Simulation summary

At the r2SCAN meta-GGA level, TaNbAs4 in P2/m (1 + 1 superlattice) shows a mean distance from Nb to its 11 nearest neighbours of 2.866 Å and a mean distance from Ta to its 11 nearest neighbours of 2.863 Å.